Computed values

According to CHGNet 0.3.0 (machine-learned potential), CuCo6 (R-3m) has a cell volume (hexagonal axes, Z = 3) of 230.6 Å³. According to r2SCAN+U+rVV10, MnSe2I12 (C2/m) has a cell volume V (Z = 2) of 1395 Å³. According to DFT-LDA, MgCd2S2Te (Imm2) has a unit cell volume (12 atoms) of 310.9 Å³. According to DFT (r2SCAN), Cs5MnO4 (P-1) has a volume of the unit cell (20 atoms) of 537.0 Å³ and a volume per atom of 26.85 Å³. At the r2SCAN+U level, Fe2F7 (Imma) shows a cell volume (Z = 4) of 494.3 Å³. According to DFT (r2SCAN), Bi4Si3O12 (I-43d) has a cell volume V of 1095 Å³, a number of atoms in the cell of 76 and a volume per atom of 14.41 Å³. At the DFT (r2SCAN) level, Mn2CaGeN4 (Cmcm) shows a cell volume (Z = 4) of 365.8 Å³ and a volume per atom of 11.43 Å³. At the DFT (PBEsol) level, LiP3O8 (C2/m) shows a volume of the unit cell of 276.8 Å³ and a number of formula units Z of 2.